## Y3Pt3Al intermetallic (Cmcm, No. 63)
r2SCAN results
density of states at the Fermi level: 0.50 per eV per atom

## Hf2CaGeO7 (Cmcm, No. 63), O self-interstitial
r²SCAN, against HSE06's band edges results
donor ionization energy ΔE_D from the conduction band edge: 5.27 eV
acceptor charge transition level referenced to the VBM: 2.51 eV
trap depth of the deepest defect level, relative to the nearest band edge: 2.93 eV

## barium tin oxide (Ba2Sn3O8) (C2/m, No. 12), (110) face, O-terminated, with O and Ba beneath
r2SCAN results
surface energy γ: 0.86 J/m^2

## melt-quenched amorphous Ta2O5, Co atom occupying a Ta site, avg. over sites
HSE06 results
remark: this method missed its lab check; a learned potential made the glass
vertical (Franck–Condon) 0 → -1 transition level above the VBM: 3.09 eV
vertical (Franck–Condon) 0 → -1 transition level below the CBM: 1.79 eV
vertical (Franck–Condon) -1 → -2 transition level above the VBM: 2.91 eV
vertical (Franck–Condon) -1 → -2 transition level below the CBM: 1.98 eV
vertical (Franck–Condon) -2 → -3 transition level above the VBM: 3.77 eV
vertical (Franck–Condon) -2 → -3 transition level below the CBM: 1.12 eV

## amorphous SiO2–HfO2 dielectric stack incorporating a layer of Nd–W–O with cation fractions of 75% Nd and 25% W
r2SCAN results
remark: a learned potential made the glass
ΔV_T: -0.335 V
extra thickness: 3.12 angstrom
relative energy per cation (crystalline oxide = 0): -0.352 eV

## cubic indium antimonide (111)A deposited on hexagonal barium aluminate (0001)
r²SCAN+rVV10 with HSE06 band edges results
valence band offset (film relative to the substrate): 4.09 eV
conduction band offset (film relative to the substrate): -1.46 eV

## LaAg4Al intermetallic (Cmmm, No. 65)
r2SCAN results
bulk modulus K: 87 GPa

## ZnBaSbI (R-3m, No. 166)
r²SCAN+rVV10 results
average volume per atom: 35.9 Å³/atom